Simulation summary

Formula	Symmetry	System	Theory	Result	experiment
Ca1 Ni2 Si3	#63	-	DFT-r2SCAN	energy above the hull (EAH) 71 meV per atom; atomization energy per atom 4.74 eV per atom; electronic DOS g(EF) 0.22 per eV per atom; unrenormalized Sommerfeld coefficient γ0 3.12 mJ/(mol K²); density 4.56 g/cc	-
Rh6 Sb4 Y1	#187	-	DFT-r2SCAN	energy above the hull (EAH) 0.0 meV per atom; atomization energy per atom 4.90 eV per atom; electronic DOS g(EF) 0.50 per eV per atom; unrenormalized Sommerfeld coefficient γ0 12.9 mJ/(mol K²); density 9.97 g/cc; formation energy with SOC -0.628 eV per atom	-
Au2 Ba1 S4 Sn1	#23	-	r2SCAN+rVV10	constant-volume heat capacity at 50 K 83.2 J/(mol K); constant-volume heat capacity at 100 K 128.0 J/(mol K); constant-volume heat capacity at 200 K 170.4 J/(mol K); constant-volume heat capacity at 298 K 184.8 J/(mol K); constant-volume heat capacity at 600 K 196.0 J/(mol K); constant-volume heat capacity at 1000 K 198.4 J/(mol K)	-
Al1 Br1 Po1	#14	-	r2SCAN+rVV10	S_vib at 50 K 29.7 J/(mol K); S_vib at 100 K 60.3 J/(mol K); S_vib at 200 K 101.4 J/(mol K); S_vib at 298 K 128.4 J/(mol K); S_vib at 600 K 178.8 J/(mol K); S_vib at 1000 K 216.6 J/(mol K)	-
alpha-CrPO4-type SrCo2Fe(PO4)3	-	-	r2SCAN+U	constant-volume heat capacity at 50 K 42 J/(mol K); constant-volume heat capacity at 100 K 129 J/(mol K); constant-volume heat capacity at 200 K 249 J/(mol K); constant-volume heat capacity at 298 K 319 J/(mol K); constant-volume heat capacity at 600 K 414 J/(mol K); constant-volume heat capacity at 1000 K 450 J/(mol K)	-
MoSi2-type Ti2Zn	-	-	PBEsol+DMFT	electronic specific heat coefficient Cel/T 8.709 mJ/(mol K²)	-
Cu1 Pd3 Sr2	#166	-	DFT-r2SCAN	energy above the hull (EAH) 0.0 meV per atom; atomization energy per atom 3.84 eV per atom; electronic DOS g(EF) 0.38 per eV per atom; unrenormalized Sommerfeld coefficient γ0 5.40 mJ/(mol K²); density 7.82 g/cc	-
PtAuGa4	P4/mmm	-	DFT-r2SCAN	energy above the hull (EAH) 0.0 meV per atom; atomization energy per atom 3.85 eV per atom; electronic DOS g(EF) 0.35 per eV per atom; unrenormalized Sommerfeld coefficient γ0 5.04 mJ/(mol K²); density 10.27 g/cc; formation energy with SOC -0.446 eV per atom	-
Ru2CoNi2Al3	R3m	-	PBEsol+DMFT	electronic specific heat coefficient Cel/T 89.12 mJ/(mol K²)	-
Ag9 Ca1 Sr2	#166	-	DFT-r2SCAN	energy above the hull (EAH) 42 meV per atom; atomization energy per atom 2.82 eV per atom; electronic DOS g(EF) 0.34 per eV per atom; unrenormalized Sommerfeld coefficient γ0 9.7 mJ/(mol K²); density 7.37 g/cc	-
Co2 Si2 Y1	#139	-	PBEsol+DMFT	electronic specific heat coefficient Cel/T 8.010 mJ/(mol K²)	-
Ag1 Au2 Ge1 S4	#23	-	r2SCAN+rVV10	energy above the hull (EAH) 99 meV per atom; atomization energy per atom 3.52 eV per atom; electronic DOS g(EF) 0.68 per eV per atom; unrenormalized Sommerfeld coefficient γ0 12.88 mJ/(mol K²); density 6.81 g/cc; formation energy with SOC -0.118 eV per atom	-
F2 O1 Sn2	#12	-	r2SCAN+rVV10	S_vib at 50 K 24.0 J/(mol K); S_vib at 100 K 61.5 J/(mol K); S_vib at 200 K 121.0 J/(mol K); S_vib at 298 K 163.0 J/(mol K); S_vib at 600 K 245.0 J/(mol K); S_vib at 1000 K 307.0 J/(mol K)	-
VS3	P-1	+4.5% shear strain between [100] and [010]	PBEsol+DMFT	electronic specific heat coefficient Cel/T 16.048 mJ/(mol K²)	-
AuCu	Pmmn	-	DFT-PBEsol	lowest zone-center optical phonon frequency (negative if imaginary) 72.54 1/cm; directionally averaged linear coefficient of thermal expansion (CTE) at room temperature 13.95 10⁻⁶/K; Grüneisen constant γ at room temperature 2.395; heat capacity at room temperature under constant pressure 49.98 J/(mol K); S(298.15 K) 80.48 J/(mol K)	AuCu (phase not stated): heat capacity 11.9 cal/(mol K) (298.15 K), standard entropy 19.1 cal/(mol K) (298.15 K); AuCu (ordered, face-centred tetragonal, P4/mmm): linear thermal expansion coefficient 13.3 10⁻⁶/K (293 K)
S1 Sb1 Sc2	#166	temperature: 300	self-consistent phonons (a learned potential corrected by r2SCAN, on DFT's structure as the potential relaxed it when warm)	lattice vibrational entropy at room temperature (SCPH, ML force field corrected to r2SCAN) 123.2 J/(mol K); onset temperature of phonon stability (SCPH, ML potential corrected to r²SCAN) 0.0 K; anharmonicity score at room temperature for classical nuclei from SCPH with an r²SCAN-corrected ML potential 0.21	-